DFT results

revTPSS run on hauerite (MnS2) [Pa-3] finished: calculated least direct gap = 0.68 eV
HSE run on Pb2VO(PO4)2 [P21/c] finished: calculated least direct gap = 3.90 eV, calculated band gap with spin-orbit coupling = 3.88 eV